DFT results

Formula, Space group, Case, Method, Remark, Result
CrTa2O5N, "Cmmm, no. 65", -, r2SCAN+U, -, DOS effective mass m_d* of the conduction band 0.98 mₑ; electron effective density of states (Nc) at room temperature 2.4e+19 cm⁻³; energy offset of the next same-spin conduction band 0.34 eV; hole mass 5.8 mₑ; valence-band density-of-states effective mass 6.3 mₑ; valence-band effective DOS at room temperature 4e+20 cm⁻³
Rb5CuO2Te, "P4/mmm, no. 123", -, r2SCAN+rVV10, -, 1D u_rms(Rb) at 0 K 0.056 Å; 1D u_rms(Cu) at 0 K 0.049 Å; 1D u_rms(O) at 0 K 0.069 Å; 1D u_rms(Te) at 0 K 0.048 Å
chalcopyrite BeGeP2, -, missing Ge atom (V_{Ge}), r2SCAN with HSE06 band edges, further charges may be stable, full width at half maximum of the emission band at room temperature for electron capture at charge +1 0.36 eV
Mn3(P2O7)2, "P-1, no. 2", -, r2SCAN+U, -, elastic stiffness constant C24 26.6 GPa; elastic stiffness constant C25 5.9 GPa; elastic stiffness constant C26 22.8 GPa; elastic stiffness constant C34 50.3 GPa; elastic stiffness constant C35 0.0 GPa; elastic stiffness constant C36 6.3 GPa
NaGaSeS, "I212121, no. 24", -, r2SCAN+rVV10, -, DOS effective mass m_d* of the conduction band 0.27 mₑ; electron effective density of states (Nc) at room temperature 3.4e+18 cm⁻³; energy of the next conduction band above the lowest one 1.15 eV; hole mass 0.71 mₑ; valence-band density-of-states effective mass 0.74 mₑ; valence-band effective DOS at room temperature 1.6e+19 cm⁻³
(0001)-oriented ScAlTeO6 surface, "P-31c, no. 163", "terminated by a half layer of Sc over 3 O, from the bulk band edges", DFT-HSE06, -, surface ionization potential (IP) 9.80 eV
(10-10)-oriented SrAgIn surface, "P-62m, no. 189", 13.5 Å thick film, DFT-PBEsol, -, density of states within about 0.2 eV of the Fermi energy 0.613 states/eV per atom
Ca3In4Sn, "Cmcm, no. 63", -, DFT-r2SCAN, -, formation enthalpy -0.58 eV per atom
Mg2CdSeS2, "Cmc21, no. 36", -, "self-consistent phonons (a learned potential corrected by r2SCAN+rVV10, on DFT's structure as the potential relaxed it when warm)", -, "dynamical stabilization temperature (SCPH, r2SCAN-corrected potential) 0.0 K; anharmonicity measure σ^A at room temperature without zero-point motion (SCPH, r2SCAN-corrected potential) 0.23; SCPH static frequency of the lowest cell-doubling phonon at room temperature with an r2SCAN-corrected MLIP 39 cm^-1; static-limit frequency of the softest q = 0 optical phonon at room temperature from SCPH with a machine-learned force field corrected to r²SCAN 51 cm^-1; static frequency of the lowest zone-center optical phonon, if polar, at room temperature (SCPH, r2SCAN-corrected potential) 51 cm^-1; static ω_min in the supercell (SCPH, r2SCAN-corrected ML potential, T = 300 K) 25 cm^-1"
Ta4C3N, "Pm-3m, no. 221", -, DFT-r2SCAN, -, scattering efficiency per unit path length and solid angle of the strongest Raman peak 0 ×10⁻⁹ per cm per sr; sum of the scattering efficiencies of all Raman lines 0 ×10⁻⁹ per cm per sr
C13H15NO5S, P-1, -, r2SCAN+rVV10, -, energy above the ground-state hull 257 meV per atom; cohesive energy of the solid 4.77 eV per atom; crystal density 1.53 g cm⁻³
CsBiUO6, "Imma, no. 74", -, DFT-r2SCAN, -, atomic volume 18.7 A^3/atom
Fe2Ge, "P-62m, no. 189", -, DFT-r2SCAN, -, unscreened intraband plasma energy 3.35 eV; minimum unscreened plasma energy over polarizations 3.10 eV; lowest plasmon excitation energy 20.59 eV; plasmonic quality factor −ε_1/ε_2 at 633 nm 0.28; solar absorptance at zero transmittance 39 %; T_vis of a 10 nm film 23 %
PdPt3Ag2, P-3m1, -, DFT-r2SCAN, "metallic, and in good metals electrons carry most of the heat", "B/G 3.11; longitudinal sound velocity 4.17 km/s; transverse wave speed c_T 1.98 km/s; mean sound velocity v_m 2.23 km/s; characteristic Debye temperature Θ 265 K; κ_L,min 0.72 W m⁻¹ K⁻¹"
Co6Mg3AlSi2, "Immm, no. 71", -, WC, doubtful: it includes the strain energy of another functional's geometry, "E_mix (ref. Co2MgSi and Co2MgAl, both Fm-3m) -21.62 meV per atom"
SrCa3Sn2, "Pmc21, no. 26", electron transport, HSE06 with spin–orbit coupling, -, Seebeck coefficient S at room temperature and doping concentration 1e+18 cm⁻³ -397 μV/K; Seebeck coefficient S at room temperature and doping concentration 1e+19 cm⁻³ -220 μV/K; Seebeck coefficient S at room temperature and doping concentration 1e+20 cm⁻³ -109 μV/K; Seebeck coefficient S at room temperature and doping concentration 1e+21 cm⁻³ -42 μV/K
Na2ScTiSe4, "P2/m, no. 10", -, DFT-PBEsol, -, atomic volume 21.5 A^3/atom
La5CoIn, "P4/mmm, no. 123", -, DFT-r2SCAN, -, "ω_p 2.11 eV; RMS Fermi velocity 2.04 ×10⁵ m/s; resistivity–mean free path product (ρλ) 24.9 ×10⁻¹⁶ Ω m²; ω_p,min 2.00 eV; largest principal plasma frequency 2.16 eV; product of bulk resistivity and mean free path (ρ_0λ) along the optimal axis 23.8 ×10⁻¹⁶ Ω m²"
SrPt4P6, "C2/c, no. 15", -, HSE06 with spin–orbit coupling, -, intrinsic carrier concentration n_i at T = 600 K 2.1e+16 cm⁻³; intrinsic carrier concentration n_i at T = 900 K 6.4e+17 cm⁻³
Ta2FeCoCu4, Cmmm, -, DFT-r2SCAN, -, density of states within about 0.2 eV of the Fermi energy 0.439 states/eV per atom
CoNi3, "Imm2, no. 44", -, DFT-r2SCAN, -, shortest Co–Co distance 2.45 Å; shortest Ni–Ni distance 2.45 Å
Nd3Ni2Ta3O14, C2, -, r2SCAN+U, -, incompressibility 178 GPa
La3Au4Al2, "C2/m, no. 12", -, DFT-r2SCAN, -, elastic stiffness constant C11 93.4 GPa; elastic stiffness constant C12 72.8 GPa; elastic stiffness constant C13 67.4 GPa; elastic stiffness constant C22 143 GPa; elastic stiffness constant C23 65.7 GPa; elastic stiffness constant C33 107 GPa
W2B on O-terminated diamond(001), -, -, r2SCAN with HSE06 band edges, this method failed its lab check, electron injection barrier 2.74 eV; hole injection barrier 2.55 eV
Li6Fe2O7, "P-1, no. 2", -, r2SCAN+U, -, occupation n_3d per Fe atom 5.7; occupied Fe 3d band center relative to the valence band maximum -5.17 eV; occupation n_2p per O atom 5.2; occupied O 2p band center relative to the valence band maximum -2.26 eV
anatase (titanium dioxide), -, "interstitial N (N_{i}), defect formation energy minimized over growth conditions", r2SCAN with HSE06 band edges, -, midgap formation energy 4.05 eV
Ti4SiN2S, P-6m2, -, DFT-r2SCAN, -, electronic DOS at the Fermi energy 0.56 per eV per atom
RuPtAl2, "P4/mmm, no. 123", -, DFT-r2SCAN, -, volume-normalised absorption cross-section of a small spherical particle in water over 400–700 nm 15 μm²/μm³; volume-normalised absorption cross-section of a small spherical particle in water over 700–1350 nm 6.6 μm²/μm³
rhombohedral ZnSnF6(01-12)/rhombohedral Sr3P2O8(01-12) heterointerface, -, -, r2SCAN+rVV10 with HSE06 band edges, -, valence band offset of the film with respect to the substrate -3.11 eV; conduction band offset of the film with respect to the substrate -4.32 eV
Ba4GdPt3O12, "C2/m, no. 12", -, DFT-r2SCAN, -, "ω_p 0.71 eV; RMS Fermi velocity 0.96 ×10⁵ m/s; resistivity–mean free path product (ρλ) 100 ×10⁻¹⁶ Ω m²; ω_p,min 0.52 eV; largest principal plasma frequency 0.98 eV; product of bulk resistivity and mean free path (ρ_0λ) along the optimal axis 56.6 ×10⁻¹⁶ Ω m²"
Fm-3m TaN(100) on I4/mmm Sr2TiO4(001), -, -, r2SCAN+rVV10, -, shortest nearest-neighbour distance across the interface 1.99 Å; interface dipole potential 1.62 eV
AgMgP2O7, C2, at 600 K, DFT-r2SCAN, -, lattice thermal conductivity along the a axis within a single 100 nm grain 1.4 W m⁻¹ K⁻¹; phonon thermal conductivity in the b direction inside one 100 nm grain 1.5 W m⁻¹ K⁻¹; c-axis κ_ph within one 100 nm crystallite 1.8 W m⁻¹ K⁻¹